First-principles data

We ran DFT (PBEsol) on LaSnO$_{2}$Br (space group #107) and found that its conventional cell volume (Z = 2) is 197.6 Å³ and its volume per atom is 19.76 Å³.
We ran r2SCAN meta-GGA on TlSe-type thallium indium disulfide and found that its cell volume V is 418.3 Å³, its number of formula units Z is 4 and its volume per atom is 26.14 Å³.
When HgCd$_{5}$Te$_{6}$ (space group #8) is calculated with DFT (PBEsol), the volume of the unit cell is 822.5 Å³ and the number of formula units Z is 2.
When TmMnCu$_{5}$ (space group #62) is calculated with DFT (PBE), the conventional cell volume is 410.2 Å³ and the number of atoms in the cell is 28.
We ran HSE06 hybrid DFT on Pt3Cd2Cu (space group P-3m1) and found that its unit cell volume is 95.98 Å³, its number of atoms in the cell is 6 and its volume per atom is 16.00 Å³.
When Y$_{3}$Sc$_{2}$InN$_{6}$ (space group #10) is calculated with DFT (PBE), the volume of the unit cell (12 atoms) is 161.7 Å³.
We ran r2SCAN+rVV10 on CuAuGeSe$_{3}$ (space group #81) and found that its unit cell volume (Z = 12) is 1617 Å³ and its volume per atom is 22.46 Å³.
We ran DFT (PBE) on CuS$_{6}$ (space group #5) and found that its unit-cell volume (28 atoms) is 1046 Å³.
We ran r2SCAN meta-GGA on Ba$_{3}$S$_{2}$Se (space group #164) and found that its cell volume V (6 atoms) is 205.5 Å³.
We ran DFT (PBEsol) on SrCu2Ga (space group C2/m) and found that its unit cell volume (8 atoms) is 162.0 Å³ and its volume per atom is 20.25 Å³.
When BaPt$_{2}$Au (space group #166) is calculated with r2SCAN meta-GGA, the volume of the unit cell (hexagonal axes) is 305.3 Å³ and the number of formula units Z is 3.
When rhombohedral phosphorus is calculated with PBEsol+D3(BJ), the cell volume (hexagonal axes, 6 atoms) is 83.19 Å³.